Task: estimate the r2SCAN+rVV10 result for CsGeRbS2Se (C2/m).
Answer: electrons per atom (filled shells, Ge 4p) 2.2, electrons per atom (filled shells, Se 4p) 4.9, band centre from the valence band top (filled shells, Se 4p) -0.99 eV, electrons per atom (filled shells, S 3p) 4.8 and band centre from the valence band top (filled shells, S 3p) -1.78 eV

Task: estimate the DFT-r2SCAN result for Au2Ba3Cu (Pnma).
Answer: electrons per atom (filled shells, Ba 5p) 6.0, band centre from the Fermi level (filled shells, Ba 5p) -14.38 eV, electrons per atom (filled shells, Cu 3d) 9.9, band centre from the Fermi level (filled shells, Cu 3d) -2.77 eV, electrons per atom (filled shells, Au 5d) 9.8 and band centre from the Fermi level (filled shells, Au 5d) -4.71 eV

Task: estimate the DFT-r2SCAN result for Au4Mg3Y2 (P-3m1).
Answer: electrons per atom (filled shells, Y 4d) 2.4, band centre from the Fermi level (filled shells, Y 4d) -2.41 eV, electrons per atom (filled shells, Au 5d) 9.7 and band centre from the Fermi level (filled shells, Au 5d) -4.95 eV

Task: estimate the r2SCAN+rVV10 result for C13H19NO2 (Cc).
Answer: electrons per atom (filled shells, N 2p) 3.5 and band centre from the valence band top (filled shells, N 2p) -4.10 eV

Task: estimate the DFT-r2SCAN result for B6Ba2O12Pb (R-3c).
Answer: electrons per atom (filled shells, B 2p) 1.1, band centre from the valence band top (filled shells, B 2p) -5.54 eV, electrons per atom (filled shells, O 2p) 5.0 and band centre from the valence band top (filled shells, O 2p) -3.51 eV

Q: What does r2SCAN+rVV10 give for C14H18Cl2CrN2 (P-1)?
A: The electrons per atom (filled shells, C 2p) is 2.8, the band centre from the valence band top (filled shells, C 2p) is -5.76 eV, the electrons per atom (filled shells, Cl 3p) is 5.6 and the band centre from the valence band top (filled shells, Cl 3p) is -2.53 eV.

Q: What does DFT-r2SCAN give for K4Au7Ge2 (R-3m)?
A: The electrons per atom (filled shells, Ge 4p) is 3.2 and the band centre from the Fermi level (filled shells, Ge 4p) is -3.27 eV.

Task: estimate the DFT-r2SCAN result for AuCSc2Y (P4/mmm).
Answer: electrons per atom (filled shells, C 2p) 3.5 and band centre from the Fermi level (filled shells, C 2p) -2.40 eV

Q: What does r2SCAN+U give for CsMn2O18P6 (P-1)?
A: The electrons per atom (filled shells, Cs 5p) is 6.0, the band centre from the valence band top (filled shells, Cs 5p) is -7.49 eV, the electrons per atom (filled shells, Mn 3d) is 5.0, the band centre from the valence band top (filled shells, Mn 3d) is -3.19 eV, the electrons per atom (filled shells, P 3p) is 1.0 and the band centre from the valence band top (filled shells, P 3p) is -6.87 eV.

Task: estimate the DFT-r2SCAN result for LaP2Sb (Cm).
Answer: electrons per atom (filled shells, La 5d) 2.0, electrons per atom (filled shells, La 4f) 0.2, band centre from the Fermi level (filled shells, La 4f) -1.89 eV, electrons per atom (filled shells, Sb 5s) 1.6, band centre from the Fermi level (filled shells, Sb 5s) -9.81 eV and electrons per atom (filled shells, Sb 5p) 2.8

Q: What does DFT-r2SCAN give for Ag5In2O6 (P-31m)?
A: The electrons per atom (filled shells, Ag 4d) is 9.7, the band centre from the Fermi level (filled shells, Ag 4d) is -3.17 eV, the electrons per atom (filled shells, In 5s) is 0.5, the band centre from the Fermi level (filled shells, In 5s) is -5.21 eV, the electrons per atom (filled shells, In 5p) is 0.7 and the band centre from the Fermi level (filled shells, In 5p) is -3.71 eV.

Q: What does r2SCAN+U give for O7P2V (C2/c)?
A: The electrons per atom (filled shells, V 3d) is 3.0, the band centre from the valence band top (filled shells, V 3d) is -3.14 eV, the electrons per atom (filled shells, P 3p) is 1.0, the band centre from the valence band top (filled shells, P 3p) is -7.22 eV, the electrons per atom (filled shells, O 2p) is 4.8 and the band centre from the valence band top (filled shells, O 2p) is -4.40 eV.